## Ca5Te4S (space group Immm)
HSE06 results
calculated E$_g$ (direct): 2.51 eV

## PdSiTe2 (space group I-42d), (312) surface
r2SCAN results
remark: perhaps lowered by a distortion
E$_{surf}$: 0.16 J m⁻²

## CuAlCl4 (space group P-42c), Al vacancy, in the growth that favours it most
r2SCAN with HSE06 band edges results
E$_f$(q = -3, E$_F$ = E$_{VBM}$): 9.29 eV

## Rb$_2$PbO$_6$H$_6$ (space group R-3)
r2SCAN results
m$_h$* (ab plane): 9.3 mₑ
c-axis hole mass m$_h$,c: 3.3 mₑ

## ZnNi$_4$Sc (space group F-43m)
LDA (VWN) results
calculated bandgap: 0.00 eV

## MnP-type platinum silicide, under uniaxial strain of -1% in the [001] direction
PBEsol results
density of states within about 0.2 eV of the Fermi energy: 0.228 states/eV per atom
strain energy per atom: 0.942 meV atom⁻¹
uniaxial stress (+ tensile, − compressive): -2.075 GPa

## C$_{18}$H$_{48}$GeSi$_4$ (space group R3)
r2SCAN+rVV10 results
bulk-to-shear modulus ratio: 1.89
longitudinal elastic wave velocity (v$_l$): 3.84 km/s
shear-wave speed c$_s$: 2.14 km/s
Debye sound velocity v$_D$: 2.38 km/s
Debye temperature (Θ$_D$): 343 K
κ$_L$,min: 1.1 W/(m K)

## Ni$_2$Co (space group C2/m)
r2SCAN results
mean net atomic charge of Co from Bader analysis: 0.15 e
mean net atomic charge of Ni from Bader analysis: -0.08 e

## SrRu2GeN (space group Cmcm)
r2SCAN results
calculated bandgap: 0.00 eV

## AlGaSe$_3$ (space group Cc)
r2SCAN+rVV10 results
shear modulus: 24.6 GPa
elastic modulus (E): 60.8 GPa
Poisson's ratio ν: 0.24
density ρ: 4.50 g/cm3
B: 38.0 GPa
universal anisotropy index (5G_V/G$_R$ + K$_V$/K$_R$ − 6): 1.0

## ScLaS$_3$ (space group Pnma), temperature: 300
r2SCAN results
maximum directional lattice thermal conductivity at 300 K from the Boltzmann transport equation with r2SCAN: 2.68 W/(m K)
isotopically pure average lattice thermal conductivity at 300 K (r2SCAN, BTE): 2.44 W/(m K)
four-phonon (4ph) share of scattering among the phonons responsible for heat transport at 300 K from the Peierls–Boltzmann equation in r2SCAN: 9.7 %
phonon mean free path at 50% cumulative lattice thermal conductivity at 300 K (BTE, r2SCAN): 31.3 nm
r2SCAN-BTE κ$_l$ ∥ a at 300 K: 2.68 W/(m K)
b-axis κ$_l$ at T = 300 K obtained by solving the BTE with the r²SCAN functional: 2.50 W/(m K)

## TaAs$_2$(100) on hexagonal ZnS(0001)A [4H polytype]
r2SCAN+rVV10 results
remark: this method failed a lab check: work of separation
ideal work of separation: 1.36 J m⁻²

## monoclinic HfO2 (space group P21/c), S on O's site next to Zr on Hf's site
HSE06 results
μ$_{spin}$(q = +4): 0 μ_B
μ$_{spin}$(q = +2): 0 μ_B
μ$_{spin}$(q = 0): 0 μ_B
μ$_{spin}$(q = -1): 1 μ_B

## Sr8PtN4 (space group R-3m)
r2SCAN+rVV10 results
average Bader volume of Sr: 26.6 Å³
average Bader volume of Pt: 54.7 Å³
average Bader volume of N: 22.0 Å³

## Ti3Mo (space group Fm-3m)
r2SCAN results
density of states at the Fermi level: 1.28 per eV per atom

## sodium cyanate (space group R3m)
r2SCAN results
calculated E$_g$ (direct): 5.16 eV

## NH$_4$NiWSe$_4$ (space group P1)
r2SCAN+rVV10 results
effective mass of electrons: 3.70 mₑ

## Ga$_4$Zr$_2$Y (space group I4/mmm)
r2SCAN results
ε′(633 nm): 5.3
imaginary part of the relative permittivity at 633 nm: 15

## Ga$_{10}$PtSr$_2$ (space group I4/mmm)
r2SCAN results
electric field gradient V$_{zz}$ at Sr: 2.44 ×10²¹ V/m²
strontium electric field gradient (EFG) asymmetry parameter: 0.00
magnitude of C$_Q$(Sr): 18.0 MHz
frequency of the uppermost Sr NQR line: 3.00 MHz

## FeNi$_8$S$_8$ (space group Fm-3m)
r2SCAN results
E$_f$: -0.46 eV/atom

## a-Ga$_{0.29}$Ge$_{0.11}$As$_{0.21}$Se$_{0.39}$
r2SCAN+rVV10 results
remark: a learned potential made the glass
density ρ: 4.866 g/cm3
elastic modulus (E): 43.129 GPa
mean number of nearest neighbours: 3.293
mean bond length: 2.464 Å
ΔE$_f$: -0.341 eV/atom

## Au2CuGa (space group Fm-3m), on the lattice of Au2CuSn
r2SCAN results
density of states within about 0.2 eV of the Fermi energy: 0.326 states/eV per atom
average electron speed at the Fermi level: 10.79 10⁵ m/s

## Mo$_2$NpLi$_2$O$_{10}$ (space group P-1)
r2SCAN+U results
electric field gradient V$_{zz}$ at Li: -0.053 ×10²¹ V/m²
lithium electric field gradient (EFG) asymmetry parameter: 0.67
magnitude of C$_Q$(Li): 0.051 MHz
frequency of the uppermost Li NQR line: 0.027 MHz
electric field gradient V$_{zz}$ at Mo: 3.37 ×10²¹ V/m²
molybdenum electric field gradient (EFG) asymmetry parameter: 0.79

## Mg$_5$Cd$_2$O$_7$ (space group R3m)
MACE-MPA-0 (machine-learned potential) results
modulus of rigidity (Hill average): 32.11 GPa
polycrystalline Young's modulus (Hill): 86.71 GPa
single-crystal elastic constant C11: 150.0 GPa
single-crystal elastic constant C12: 64.59 GPa
single-crystal elastic constant C13: 60.00 GPa
single-crystal elastic constant C33: 205.7 GPa